Calculated properties

When stannite Cu₂HgGeS₄ [I4̄2m] (-2.25% uniaxial strain along [110]) is calculated with r²SCAN, the calculated band gap is 0.36 eV. Measurements on unstrained Cu2HgGeS4 (high-temperature orthorhombic, Pmn21) find a band gap of 1.6 eV. When Sr₂Sb₂S₅ [P2₁/c] is calculated with r2SCAN+rVV10, the distance to the next valence band is 0.00 eV. We ran r2SCAN+rVV10 on Sn₂Sb [I4/mmm] and found that its electrons per atom (filled shells, Sb 5p) is 3.2 and its band centre from the Fermi level (filled shells, Sb 5p) is -3.13 eV. When MgAu₂HfO₄ [Pbcn] is calculated with r²SCAN, the bulk modulus is 134 GPa. When Sc7Ru2Te2 [Imm2] is calculated with r²SCAN, the calculated band gap with spin-orbit coupling is 0.00 eV. We ran r2SCAN+U+rVV10 on SrMnCl₄ [I4₁/a] and found that its calculated band gap is 5.07 eV. We ran r2SCAN+rVV10 on TiNF [Pmmn] (at 300 K) and found that its lattice thermal conductivity is 10 W/(m K), its isotopically pure lattice thermal conductivity is 11 W/(m K), its lattice thermal conductivity in 100 nm grains is 7.5 W/(m K), its lattice thermal diffusivity is 3.8 mm²/s, its isochoric heat capacity is 2.74 MJ/(m³ K) and its heat capacity weighted anharmonic linewidth percent of frequency is 3.7. When GaAlBi₂ [R3m] is calculated with r2SCAN+rVV10 (remark: without LO-TO splitting), the highest zone-center phonon frequency is 293 cm-1. When YScSe₃ [Pnma] is calculated with r²SCAN, the rms displacement along one axis at 0 K (Y) is 0.045 Å, the rms displacement along one axis at 0 K (Sc) is 0.047 Å and the rms displacement along one axis at 0 K (Se) is 0.044 Å. We ran r2SCAN+rVV10 with HSE06 band edges on As on Se's site in AlSiSe3 [P-31m] (in the growth that favours it most) and found that its formation energy with Fermi level at valence band top (charge +1) is 0.78 eV, its formation energy with Fermi level at valence band top (charge 0) is 1.50 eV and its formation energy with Fermi level at valence band top (charge -1) is 2.50 eV. We ran r2SCAN+rVV10 on Tl2Tb2HfSe6 [C2/m] and found that its electron density of states mass is 1.3 m_e, its effective density of conduction states at 300 K is 3.9e+19 per cm³, its distance to the next conduction band is 0.15 eV, its hole mass is 0.44 m_e, its hole density of states mass is 0.51 m_e and its effective density of valence states at 300 K is 9.2e+18 per cm³. When Cs₃In₂Sb₃ [Cmcm] is calculated with HSE, the calculated band gap is 1.05 eV. We ran HSE on ZnMnTi₂O₆ [R3] (remark: without scattering by spins) and found that its lattice thermal conductivity along a at 300 K by the Boltzmann equation in HSE06 is 5.65 W/(m K), its lattice thermal conductivity along b at 300 K by the Boltzmann equation in HSE06 is 5.65 W/(m K), its lattice thermal conductivity along c at 300 K by the Boltzmann equation in HSE06 is 4.42 W/(m K), its mean lattice thermal conductivity with one isotope of each element at 300 K by the Boltzmann equation in HSE06 is 5.26 W/(m K) and its lattice thermal conductivity in its best direction at 300 K by the Boltzmann equation in HSE06 is 5.65 W/(m K). When BaInP [P3m1] is calculated with PET-OMat-S (machine-learned potential), the lowest optical phonon at the zone centre (negative if imaginary) is 83.55 cm⁻¹, the mean lattice thermal conductivity at 300 K is 2.289 W/(m K), the lattice thermal conductivity across the c axis at 300 K is 2.390 W/(m K), the lattice thermal conductivity along the c axis at 300 K is 2.086 W/(m K) and the mean lattice thermal conductivity at 300 K with a single isotope of each element is 2.292 W/(m K). When Cs₂NiIrO₆ [P3̄m1] is calculated with r²SCAN, the mean spins with what they induce (Ir) is 2.95 μB. When a nitrogen dopant on a carbon site (site 3 of 5) in Nb₂Si₃C₅ [P3m1] (1 in 20) is calculated with r²SCAN, the density of states within about 0.4 eV of the Fermi level is 0.315 states/eV per atom.